- In2SeS (space group P-6m2): PBE+D3(BJ) unit cell volume 221.3 Å³, number of atoms in the cell 8
- rhombohedral CdCl2 (space group No. 166): CHGNet 0.3.0+D3(BJ) (machine-learned potential) conventional cell volume (hexagonal axes) 232.9 Å³, number of atoms in the cell 9
- W2MoCo3 (space group Pmm2): PET-OMat-S (machine-learned potential) unit cell volume (6 atoms) 79.53 Å³
- CdI2-type HfS2: optB88-vdW unit cell volume (Z = 1) 67.22 Å³
- Ta3SBr7 (space group Cm): r2SCAN+D3 unit cell volume (22 atoms) 551.5 Å³
- monoclinic OsTlOCl4 (space group No. 12): rVV10 unit cell volume 311.5 Å³, number of formula units Z 2, volume per atom 22.25 Å³
- bcc Fe (space group No. 229): r2SCAN+rVV10 volume of the unit cell 23.22 Å³, number of atoms in the cell 2
- orthorhombic NbMoF8 (space group No. 65): r2SCAN+U+rVV10 cell volume V (20 atoms) 249.0 Å³, volume per atom 12.45 Å³